DFT results

r2SCAN meta-GGA gives La3FeAu (space group C2/m) an energy above the ground-state hull of 116 meV per atom, an E_coh of 4.24 eV per atom, a DOS at the Fermi level of 0.89 per eV per atom, a Sommerfeld parameter γ from the bare DOS at EF of 10.45 mJ/(mol K²), a ρ of 7.70 g cm⁻³ and a DFT+SOC formation energy of -0.273 eV per atom.

r2SCAN meta-GGA predicts that ScHf₂ (space group C2/c) has an energy above the ground-state hull of 9 meV per atom, an E_coh of 5.58 eV per atom, a DOS at the Fermi level of 0.79 per eV per atom, a Sommerfeld parameter γ from the bare DOS at EF of 5.58 mJ/(mol K²), a ρ of 9.75 g cm⁻³ and a DFT+SOC formation energy of 0.003 eV per atom.

r2SCAN meta-GGA predicts that BaCu₂Au₃ (space group P6/mmm) has an energy above the ground-state hull of 75 meV per atom, an E_coh of 3.71 eV per atom, a DOS at the Fermi level of 0.44 per eV per atom, a Sommerfeld parameter γ from the bare DOS at EF of 6.24 mJ/(mol K²), a ρ of 11.83 g cm⁻³ and a DFT+SOC formation energy of -0.372 eV per atom.

r2SCAN+rVV10 gives Y2BiS (space group R-3m) an energy above the ground-state hull of 80 meV per atom, an E_coh of 5.22 eV per atom, a DOS at the Fermi level of 0.42 per eV per atom, a Sommerfeld parameter γ from the bare DOS at EF of 3.92 mJ/(mol K²), a ρ of 6.76 g cm⁻³ and a DFT+SOC formation energy of -1.636 eV per atom.

r2SCAN+rVV10 predicts that RbMnNpS4 (space group P21/m) has an energy above the ground-state hull of 84 meV per atom, an E_coh of 4.49 eV per atom, a DOS at the Fermi level of 0.13 per eV per atom, a Sommerfeld parameter γ from the bare DOS at EF of 2.17 mJ/(mol K²), a ρ of 4.86 g cm⁻³ and a DFT+SOC formation energy of -1.402 eV per atom.

r2SCAN meta-GGA predicts that Tl₄CaCdO₈ (space group R3m) has an energy above the ground-state hull of 33 meV per atom, an E_coh of 3.62 eV per atom, a DOS at the Fermi level of 0.05 per eV per atom, a Sommerfeld parameter γ from the bare DOS at EF of 1.7 mJ/(mol K²), a ρ of 8.46 g cm⁻³ and a DFT+SOC formation energy of -1.146 eV per atom.

r2SCAN+U gives BaAc₃Fe₄O₁₂ (space group Amm2) an energy above the ground-state hull of 5 meV per atom, a DOS at the Fermi level of 0.10 per eV per atom, a Sommerfeld parameter γ from the bare DOS at EF of 4.8 mJ/(mol K²), a ρ of 8.14 g cm⁻³ and a DFT+SOC formation energy of -2.680 eV per atom.

r2SCAN meta-GGA gives Zr8C3As2N3 (space group P-3m1) an energy above the ground-state hull of 97 meV per atom, an E_coh of 6.92 eV per atom, a DOS at the Fermi level of 0.21 per eV per atom, a Sommerfeld parameter γ from the bare DOS at EF of 8.0 mJ/(mol K²) and a ρ of 6.95 g cm⁻³.

r2SCAN meta-GGA gives TiNb6Rh2 (space group C2/m) an energy above the ground-state hull of 43 meV per atom, an E_coh of 6.31 eV per atom, a DOS at the Fermi level of 0.61 per eV per atom, a Sommerfeld parameter γ from the bare DOS at EF of 12.96 mJ/(mol K²) and a ρ of 8.90 g cm⁻³.

r2SCAN meta-GGA predicts that Sr₃CaRh₈ (space group R3m) has an energy above the ground-state hull of 10 meV per atom, an E_coh of 4.56 eV per atom, a DOS at the Fermi level of 0.75 per eV per atom, a Sommerfeld parameter γ from the bare DOS at EF of 21.1 mJ/(mol K²) and a ρ of 8.37 g cm⁻³.

r2SCAN meta-GGA gives ZrAu₄ (space group Pnma) an energy above the ground-state hull of 0.0 meV per atom, an E_coh of 4.34 eV per atom, a DOS at the Fermi level of 0.36 per eV per atom, a Sommerfeld parameter γ from the bare DOS at EF of 4.20 mJ/(mol K²), a ρ of 16.16 g cm⁻³ and a DFT+SOC formation energy of -0.483 eV per atom.

r2SCAN meta-GGA gives Zr₂Pt₂Zn (space group P4/mbm) an energy above the ground-state hull of 110 meV per atom, an E_coh of 5.76 eV per atom, a DOS at the Fermi level of 0.60 per eV per atom, a Sommerfeld parameter γ from the bare DOS at EF of 7.05 mJ/(mol K²), a ρ of 11.34 g cm⁻³ and a DFT+SOC formation energy of -0.912 eV per atom.

r2SCAN meta-GGA gives Ca₂NiIr₄P₃ (space group P4̄m2) an energy above the ground-state hull of 46 meV per atom, an E_coh of 5.57 eV per atom, a DOS at the Fermi level of 0.50 per eV per atom, a Sommerfeld parameter γ from the bare DOS at EF of 11.9 mJ/(mol K²), a ρ of 10.42 g cm⁻³ and a DFT+SOC formation energy of -0.804 eV per atom.

r2SCAN meta-GGA gives La₆Fe₂In (space group Immm) an energy above the ground-state hull of 102 meV per atom, an E_coh of 4.00 eV per atom, a DOS at the Fermi level of 0.83 per eV per atom, a Sommerfeld parameter γ from the bare DOS at EF of 17.64 mJ/(mol K²) and a ρ of 6.39 g cm⁻³.

r2SCAN meta-GGA predicts that Rb₂LaOsO₆ (space group Fm3̄m) has an energy above the ground-state hull of 11 meV per atom, an E_coh of 5.12 eV per atom, a DOS at the Fermi level of 0.38 per eV per atom, a Sommerfeld parameter γ from the bare DOS at EF of 8.9 mJ/(mol K²), a ρ of 6.29 g cm⁻³ and a DFT+SOC formation energy of -2.064 eV per atom.

r2SCAN meta-GGA predicts that Ru₅Ir (space group P6̄2m) has an energy above the ground-state hull of 0.0 meV per atom, an E_coh of 6.47 eV per atom, a DOS at the Fermi level of 0.72 per eV per atom, a Sommerfeld parameter γ from the bare DOS at EF of 10.20 mJ/(mol K²), a ρ of 14.19 g cm⁻³ and a DFT+SOC formation energy of -0.042 eV per atom.